Within r2SCAN, OsAl2 (space group #139) is found to have a mean on site force constant (Os) of 293 N/m and a mean on site force constant (Al) of 186 N/m. Mg2CoSn (space group #194) (+2% axial strain along [11-20] at fixed cross-section) was studied in BLYP, where its density of states within about 0.2 eV of the Fermi level equals 0.595 states/eV per atom. Tl6Br3ClF2 (space group #12) was studied in r2SCAN+rVV10, where its nearest neighbours (Tl–F) equals 2.73 Å, its nearest neighbours (Tl–Cl) equals 3.09 Å and its nearest neighbours (Tl–Br) equals 3.13 Å. P-type transport in beta-lead fluoride was studied in r2SCAN + spin-orbit coupling, where its Seebeck coefficient at 600 K (doping 1e+18 per cm³) equals 916 μV/K, its Seebeck coefficient at 600 K (doping 1e+19 per cm³) equals 717 μV/K, its Seebeck coefficient at 600 K (doping 1e+20 per cm³) equals 519 μV/K and its Seebeck coefficient at 600 K (doping 1e+21 per cm³) equals 319 μV/K. Bi2OSe2 (space group #36) was studied in r2SCAN shifted to the HSE06 gap + spin-orbit coupling, where its refractive index at 589 nm (along a) equals 5.05, its refractive index at 589 nm (along b) equals 4.77 and its refractive index at 589 nm (along c) equals 4.00. Within r2SCAN, Ti4MoC4N (space group R-3m) is found to have a plasma frequency of 4.16 eV, a rms Fermi velocity of 4.36 ×10⁵ m/s, a resistivity times mean free path of 13.3 ×10⁻¹⁶ Ω m², a lowest plasma frequency of 3.71 eV, a highest plasma frequency of 4.37 eV and a resistivity times mean free path along best axis of 12.2 ×10⁻¹⁶ Ω m². Within vdW-DF3-opt2, Pb substituting for Ga (PbGa) (3-fold site) in Ba2Sr3InGa5 (space group #187) (site fraction 1/20) is found to have a density of states within about 0.4 eV of the Fermi level of 0.595 states/eV per atom. Within r2SCAN, WMn2Si (space group Fm-3m) is found to have an elastic constant C44 of 158.8 GPa, a Poisson's ratio (Hill average) of 0.277, a longitudinal speed of sound in a polycrystal of 6.747 km/s, a transverse speed of sound in a polycrystal of 3.747 km/s and an elastic Debye temperature of 544.1 K. Within r2SCAN, TmFe2Ge2 (space group #139) is found to have a field gradient Vzz (Fe) of 0.01 ×10²¹ V/m², a field gradient Vzz (Ge) of 5.93 ×10²¹ V/m², a field gradient's asymmetry (Ge) of 0.00, a quadrupole coupling size (Ge) of 28.1 MHz and a highest NQR line (Ge) of 4.69 MHz. Within r2SCAN, ScIrSi (space group #189) is found to have a mean interband ε2 from 800 to 2500 nm of 20. Within r2SCAN, La4Ni5Cu2 (space group #10) is found to have a states at the Fermi level of 0.47 per eV per atom. cubic Th(111) deposited on cubic CaF2(111) was studied in r2SCAN+rVV10, where its shortest distance across equals 2.53 Å. BaPbW2O6 (space group #225) was studied in MS0, where its energy of formation equals -1.94 eV/atom. Within r2SCAN+rVV10 with HSE06 band edges, Pm-3n Nb3Au(110) on R-3 ZnTiO3(10-14) (remark: this method failed a lab check: a barrier's change between two metals on one substrate) is found to have an electron barrier of 0.78 eV and a hole barrier of 3.99 eV. Within r2SCAN, Cl substituting for O paired with Na substituting for Zn (ClO–NaZn) in wurtzite zinc oxide is found to have a lowest energy found relative to the nearest pair (charge 0, 3.23 Å apart) of 0.14 eV, a lowest energy found relative to the nearest pair (charge 0, 3.79 Å apart) of 0.27 eV and a lowest energy found relative to the nearest pair (charge 0, 4.57 Å apart) of 0.33 eV. Within r2SCAN, La5AgPb3 (space group P63/mcm) is found to have a volume of 32.6 Å³/atom. BaAs3 (space group C2/m) was studied in optB86b-vdW, where its density equals 5.52 g/cm³ and its states at Fermi level equals 0.097 per eV per atom. Within LDA, ScTaS4 (space group #10) is found to have a density of states within about 0.2 eV of the Fermi level of 0.120 states/eV per atom, a shear modulus (Hill average) of 37.22 GPa, a Young's modulus (Hill average) of 89.56 GPa and a Poisson's ratio (Hill average) of 0.203. stannite Cu2HgSiTe4 (space group #121) (under 2 GPa) was studied in evGW@r2SCAN, where its calculated smallest direct gap equals 0.681 eV. Within BEEF-vdW, In4GaPAs4 (space group #44) (-1.6% uniaxial strain parallel to [010]) is found to have a lowest optical phonon at the zone centre (negative if imaginary) of 42.65 cm⁻¹. Zr2RhGa2 (space group C2/m) was studied in r2SCAN, where its interband ε2 (0.5 eV) equals 61, its interband ε2 (0.75 eV) equals 45, its interband ε2 (1 eV) equals 39, its interband ε2 (1.25 eV) equals 29, its interband ε2 (1.5 eV) equals 25 and its interband ε2 (2 eV) equals 16. Within HSE06, C13H14N2O3S (space group #2) is found to have a calculated band gap of 3.32 eV. HfPdCuSi2 (space group #119) was studied in HSE12s+SOC, where its calculated band gap equals 0.00 eV. CdNpMoO6 (space group P42nm) was studied in r2SCAN+U, where its electrons per atom (filled shells, Cd 4d) equals 9.9, its band centre from the valence band top (filled shells, Cd 4d) equals -7.89 eV, its electrons per atom (filled shells, Np 6d) equals 1.6, its band centre from the valence band top (filled shells, Np 6d) equals -5.14 eV, its electrons per atom (filled shells, Np 5f) equals 3.6 and its band centre from the valence band top (filled shells, Np 5f) equals -2.99 eV. Within r2SCAN, Hf5Zr3 (space group #25) is found to have a volume of 22.8 Å³/atom. Within r2SCAN, Ti2CoNiIr2Ga2 (space group #115) is found to have an electrons per atom (filled shells, Ir 5d) of 8.0, a band centre from the Fermi level (filled shells, Ir 5d) of -3.60 eV, an electrons per atom (filled shells, Ga 4s) of 1.2, a band centre from the Fermi level (filled shells, Ga 4s) of -8.03 eV, an electrons per atom (filled shells, Ga 4p) of 2.6 and a band centre from the Fermi level (filled shells, Ga 4p) of -4.21 eV. Within PBEsol, the epsilon-Cu3Sn(001) surface (space group #59) (film thickness 4.8 Å) (remark: doubtful) is found to have a density of states within about 0.2 eV of the Fermi level of 0.342 states/eV per atom. Ti5Mn7 (space group #164) was studied in r2SCAN, where its density equals 6.02 g/cm³, its cohesive energy equals 3.93 eV/atom and its states at Fermi level equals 0.65 per eV per atom. La2Ni3Al5 (space group #36) was studied in r2SCAN, where its mean Bader charge (La) equals 1.21 e, its mean Bader charge (Ni) equals -2.16 e and its mean Bader charge (Al) equals 0.81 e. hexagonal InGaO3 (space group P63/mmc) was studied in r2SCAN, where its strongest Raman line equals 643 cm-1, its strongest Raman line percent of area equals 48, its strongest Raman line efficiency equals 20 ×10⁻⁹ per cm per sr, its total Raman efficiency equals 43 ×10⁻⁹ per cm per sr and its mean electronic permittivity equals 4.09. Al substituting for Si (AlSi) in pseudowollastonite-type strontium metasilicate (8f site at (0.12, 0.46, 0.25)) was studied in r2SCAN with HSE06 band edges (remark: further charges may be stable), where its zero phonon line (electron capture at charge 0) equals 4.27 eV, its relaxation energy (electron capture at charge 0) equals 1.45 eV, its mean phonon energy (electron capture at charge 0) equals 56 meV, its lower bound on the Huang Rhys factor (electron capture at charge 0) equals 25.7, its classical barrier to nonradiative capture (electron capture at charge 0) equals 1.37 eV and its emission peak if radiative (electron capture at charge 0) equals 2.82 eV. FrAmCl3 (space group #140) was studied in r2SCAN+rVV10, where its energy of formation equals -2.45 eV/atom.